Simulation summary

Compound	Space group	System	Theory	Remark	Result
Ag2CdP8	P21/c	temperature: 300	Boltzmann equation in r²SCAN+rVV10	-	mean lattice thermal conductivity at 300 K by the Boltzmann equation in r2SCAN 0.94 W/(m K); lattice thermal conductivity in its worst direction at 300 K by the Boltzmann equation in r2SCAN 0.71 W/(m K); ratio of the best direction's lattice thermal conductivity to the worst's at 300 K by the Boltzmann equation in r2SCAN 1.68; mean width of the phonons, as a share of their frequency, at 300 K by the Boltzmann equation in r2SCAN 3.55 %; share of the lattice thermal conductivity that is tunnelling between modes at 300 K by the Boltzmann equation in r2SCAN 18.91 %
AlGaCu2Te4	I-4	temperature: 300	Boltzmann equation in r²SCAN+rVV10	-	mean lattice thermal conductivity at 300 K by the Boltzmann equation in r2SCAN 12.26 W/(m K); lattice thermal conductivity in its worst direction at 300 K by the Boltzmann equation in r2SCAN 12.08 W/(m K); ratio of the best direction's lattice thermal conductivity to the worst's at 300 K by the Boltzmann equation in r2SCAN 1.02; mean width of the phonons, as a share of their frequency, at 300 K by the Boltzmann equation in r2SCAN 1.00 %; share of the lattice thermal conductivity that is tunnelling between modes at 300 K by the Boltzmann equation in r2SCAN 0.62 %
spinel cadmium iron oxide	Fd-3m	temperature: 300	Boltzmann equation in r²SCAN	without scattering by spins	mean lattice thermal conductivity at 300 K by the Boltzmann equation in r2SCAN 7.25 W/(m K); lattice thermal conductivity in its worst direction at 300 K by the Boltzmann equation in r2SCAN 7.25 W/(m K); ratio of the best direction's lattice thermal conductivity to the worst's at 300 K by the Boltzmann equation in r2SCAN 1.00
Al8Si15As9	P-4m2	temperature: 300	Boltzmann equation in r²SCAN	without scattering by electrons	mean lattice thermal conductivity at 300 K by the Boltzmann equation in r2SCAN 33.29 W/(m K)